Computed values

| compound | space group | functional | result |
|---|---|---|---|
| Ag1 Ge2 Hg1 O6 | C2/c, monoclinic | r2SCAN | field gradient Vzz (Ag) 9.32 ×10²¹ V/m²; field gradient Vzz (Ge) -6.06 ×10²¹ V/m²; field gradient's asymmetry (Ge) 0.45; quadrupole coupling size (Ge) 28.7 MHz; highest NQR line (Ge) 4.70 MHz |
| Cl1 Mg2 O4 P1 | Pna21, orthorhombic | r2SCAN | field gradient Vzz (P) 1.14 ×10²¹ V/m²; field gradient's asymmetry (P) 0.41; field gradient Vzz (Cl) -6.77 ×10²¹ V/m²; field gradient's asymmetry (Cl) 0.30; quadrupole coupling size (Cl) 13.4 MHz; highest NQR line (Cl) 6.78 MHz |
| Pd1 Se3 Tl1 U1 | Cmcm, orthorhombic | r2SCAN+rVV10 | field gradient Vzz (Tl) -8.50 ×10²¹ V/m²; field gradient's asymmetry (Tl) 0.85 |
| beta-AgBiSe2 | - | r2SCAN | field gradient Vzz (Se) 0.25 ×10²¹ V/m²; field gradient's asymmetry (Se) 0.00 |
| B2 O6 Pa1 Rb1 | C2/c, monoclinic | r2SCAN | field gradient Vzz (Rb) 4.54 ×10²¹ V/m²; field gradient's asymmetry (Rb) 0.07; quadrupole coupling size (Rb) 14.7 MHz; highest NQR line (Rb) 7.34 MHz; field gradient Vzz (Pa) 10.4 ×10²¹ V/m²; field gradient's asymmetry (Pa) 0.21 |
| Hf1 O4 Si1 | I41/amd, tetragonal | r2SCAN | field gradient Vzz (O) 4.70 ×10²¹ V/m²; field gradient's asymmetry (O) 0.84; quadrupole coupling size (O) 2.91 MHz; highest NQR line (O) 0.790 MHz |
| Co1 F8 Ga1 Li2 | Cmmm, orthorhombic | r2SCAN+U | field gradient Vzz (Li) 0.031 ×10²¹ V/m²; field gradient's asymmetry (Li) 0.15; quadrupole coupling size (Li) 0.030 MHz; highest NQR line (Li) 0.015 MHz; field gradient Vzz (Co) 13.3 ×10²¹ V/m²; field gradient's asymmetry (Co) 0.17 |
| In5 Se8 Zn1 | F-43m, cubic | r2SCAN+rVV10 | field gradient Vzz (Zn) 0.00 ×10²¹ V/m² |
| Ca1 Pd1 Si3 Sr1 | Fmmm, orthorhombic | r2SCAN | field gradient Vzz (Sr) -2.80 ×10²¹ V/m²; field gradient's asymmetry (Sr) 0.69; quadrupole coupling size (Sr) 20.7 MHz; highest NQR line (Sr) 3.31 MHz; field gradient Vzz (Ca) 0.76 ×10²¹ V/m²; field gradient's asymmetry (Ca) 0.83 |
| Pt1 Rh1 Zr6 | R-3, rhombohedral | r2SCAN | field gradient Vzz (Zr) 15.1 ×10²¹ V/m²; field gradient's asymmetry (Zr) 0.11; quadrupole coupling size (Zr) 64.3 MHz; highest NQR line (Zr) 19.3 MHz; field gradient Vzz (Rh) -2.00 ×10²¹ V/m²; field gradient's asymmetry (Rh) 0.00 |
| RbAg3TeSe | C2/m | r2SCAN+rVV10 | field gradient Vzz (Rb) -1.98 ×10²¹ V/m²; field gradient's asymmetry (Rb) 0.36; quadrupole coupling size (Rb) 6.40 MHz; highest NQR line (Rb) 3.26 MHz; field gradient Vzz (Te) 15.9 ×10²¹ V/m²; field gradient's asymmetry (Te) 0.46 |
| SrNi3Si2 | P63/mmc | r2SCAN | field gradient Vzz (Sr) -5.69 ×10²¹ V/m²; field gradient's asymmetry (Sr) 0.00; quadrupole coupling size (Sr) 41.9 MHz; highest NQR line (Sr) 6.99 MHz; field gradient Vzz (Si) 1.54 ×10²¹ V/m²; field gradient's asymmetry (Si) 0.00 |
| C2 Sb1 Si1 Zr4 | P-6m2, hexagonal | r2SCAN | field gradient Vzz (Si) -8.28 ×10²¹ V/m²; field gradient's asymmetry (Si) 0.00; field gradient Vzz (C) 0.10 ×10²¹ V/m²; field gradient's asymmetry (C) 0.00; field gradient Vzz (Sb) -23.6 ×10²¹ V/m²; field gradient's asymmetry (Sb) 0.00 |
| Ge2 O6 Sr1 Zn1 | C2/c, monoclinic | r2SCAN | field gradient Vzz (Sr) 7.97 ×10²¹ V/m²; field gradient's asymmetry (Sr) 0.07; quadrupole coupling size (Sr) 58.8 MHz; highest NQR line (Sr) 9.79 MHz; field gradient Vzz (Zn) -8.59 ×10²¹ V/m²; field gradient's asymmetry (Zn) 0.21 |
| Ni3Te2Se4 | C2/m | r2SCAN | field gradient Vzz (Te) 38.5 ×10²¹ V/m²; field gradient's asymmetry (Te) 0.14 |
| I8 Te1 Tl2 | C2/m, monoclinic | r2SCAN+rVV10 | field gradient Vzz (Tl) -16.6 ×10²¹ V/m²; field gradient's asymmetry (Tl) 0.16; field gradient Vzz (Te) 1.15 ×10²¹ V/m²; field gradient's asymmetry (Te) 0.42 |
| Cu2 Gd1 Si2 | I4/mmm, tetragonal | r2SCAN | field gradient Vzz (Gd) 2.97 ×10²¹ V/m²; field gradient's asymmetry (Gd) 0.00; quadrupole coupling size (Gd) 91.2 MHz; highest NQR line (Gd) 45.6 MHz; field gradient Vzz (Cu) -1.46 ×10²¹ V/m²; field gradient's asymmetry (Cu) 0.01 |
| HfZrTiNiPd3As4 | Pm | r2SCAN | field gradient Vzz (Hf) -7.23 ×10²¹ V/m²; field gradient's asymmetry (Hf) 0.16; quadrupole coupling size (Hf) 590 MHz; highest NQR line (Hf) 126 MHz; field gradient Vzz (Zr) 4.69 ×10²¹ V/m²; field gradient's asymmetry (Zr) 0.48 |
| Au2 La1 Si2 Y1 | P-3m1, trigonal | r2SCAN | field gradient Vzz (Si) -1.16 ×10²¹ V/m²; field gradient's asymmetry (Si) 0.00 |
| Ge2 Hf1 Pt4 Sc1 | Amm2, orthorhombic | r2SCAN | field gradient Vzz (Sc) 1.94 ×10²¹ V/m²; field gradient's asymmetry (Sc) 0.55; quadrupole coupling size (Sc) 10.3 MHz; highest NQR line (Sc) 2.14 MHz; field gradient's asymmetry (Hf) 0.37 |
| Li1 S3 Te1 Tl1 | Cmcm, orthorhombic | r2SCAN | field gradient Vzz (Te) -7.68 ×10²¹ V/m²; field gradient's asymmetry (Te) 0.35 |
| K1 O3 Pd1 Pr1 | C2/m, monoclinic | r2SCAN | field gradient Vzz (K) -0.92 ×10²¹ V/m²; field gradient's asymmetry (K) 0.18; quadrupole coupling size (K) 1.34 MHz; highest NQR line (K) 0.676 MHz |
| La1 S8 Ti4 | R-3m, rhombohedral | r2SCAN | field gradient Vzz (La) -9.65 ×10²¹ V/m²; field gradient's asymmetry (La) 0.00; quadrupole coupling size (La) 48.1 MHz; highest NQR line (La) 10.3 MHz |
| Bi2 Pt1 Se2 Sn2 | C2/m, monoclinic | r2SCAN+rVV10 | field gradient Vzz (Sn) -26.3 ×10²¹ V/m²; field gradient's asymmetry (Sn) 0.33; field gradient Vzz (Bi) 58.8 ×10²¹ V/m²; field gradient's asymmetry (Bi) 0.16; quadrupole coupling size (Bi) 600 MHz; highest NQR line (Bi) 99.8 MHz |